DFT results

* LaCuZn2Al (space group Imm2): r2SCAN+D3(BJ) N(E) within ~0.2 eV of E_F 0.638 states/eV per atom
* Hf3O3N2 (space group Cmcm, No. 63): DFT (r2SCAN) effective hole mass m_h* along the direction of largest mass 2.38 mₑ, splitting between the top two valence bands at the VBM 0.17 eV, minimum splitting between the top two valence bands near the VBM 0.11 eV, depth of the highest opposite-spin valence state below the valence band maximum 0.00 eV
* PbHfO3 (space group Cm, No. 8): DFT-PBEsol average bond length from Hf to its 6 closest atoms 2.085 angstrom
* ordered CdTe0.2S0.8 (space group I-4m2, No. 119): r2SCAN+rVV10 and r2SCAN max. longitudinal piezo coefficient e 0.29 C/m2, effective d_33 along the optimum direction 6.6 pC/N, maximum shear piezoelectric coefficient d 11.7 pC/N, hydrostatic charge coefficient d_h (absolute value) 0.0 pC/N, longitudinal g_max 75.9 mV m/N, maximum k_t² 1.1 %
* ZnSc2S4 thiospinel: revPBE average volume per atom 21.4 Å³ per atom
* CaPdF4 (space group I4/mcm, No. 140), holes: r2SCAN + SOC (remark: The undoped crystal's own electrons and holes change the coefficient by 10 μV/K or more up to 10¹⁹ per cm³ at 900 K, and the second set's often at heavier doping and lower temperature too. Those values, of which some even have their sign reversed, hang on the gap, and on giving electrons and holes the same relaxation time. r2SCAN usually makes a gap too narrow. HSE06 gives these bands a gap of 3.42 eV; The holes are so heavy that they may hop rather than move in bands, which the calculation assumes) peak τ-scaled power factor σS²/τ at 300 K 7.3 ×10¹⁰ W/(m K² s), peak τ-scaled power factor σS²/τ at 600 K 4.9 ×10¹⁰ W/(m K² s), peak τ-scaled power factor σS²/τ at 900 K 3.4 ×10¹⁰ W/(m K² s)
* AgSbF6 (space group P4_2/mcm, No. 132): DFT (r2SCAN) electric field gradient V_zz at Ag 0.84 ×10²¹ V/m², asymmetry parameter of the electric field gradient at Ag 0.00, electric field gradient V_zz at Sb 1.58 ×10²¹ V/m², asymmetry parameter of the electric field gradient at Sb 0.45, magnitude of C_Q(Sb) 20.7 MHz, frequency of the uppermost Sb NQR line 6.00 MHz
* MgMo2O4 (space group Fd-3m, No. 227), P = 9 GPa: DFT-PBEsol (remark: without LO-TO splitting) highest-frequency Γ mode without LO–TO splitting 795 1/cm
* Ca3Zn9In2 (space group Immm, No. 71): DFT (r2SCAN) R(450 nm) 66 %, R(550 nm) 68 %, R(633 nm) 71 %, R(650 nm) 71 %
* full-Heusler Co2MnAl(100)/tetragonal BiOCl(001) stack: r2SCAN+rVV10 (remark: this method failed a lab check: work of separation) ideal work of separation (W_sep) 0.71 J m⁻²
* La4Co2Rh (space group I-42d, No. 122): DFT (r2SCAN) maximum ρλ over the transport axes 30.4 ×10⁻¹⁶ Ω m²
* CdZn (space group P-6m2): DFT (r2SCAN) ρ 8.13 g/cm³, signed distance to the hull of all other phases (positive above) 119 meV/atom, cohesive energy (E_coh) 1.15 eV per atom, electronic density of states at the Fermi level N(E_F) 0.26 per eV per atom